First-principles data

Within DFT-PBEsol, KLa2MnO5 [Immm] (spins parallel) is found to have a calculated E_gap of 0.0 eV. Within hybrid DFT (HSE06), GaAl3AsSb3 [R3m, #160] is found to have a calculated E_gap of 0.9 eV. Within hybrid DFT (HSE06), CsRb2KS2 [P-4m2, #115] is found to have a calculated E_gap of 2.9 eV. CeSnCl6 [P-31c] was studied in r²SCAN+rVV10, where its calculated E_gap equals 0.5 eV.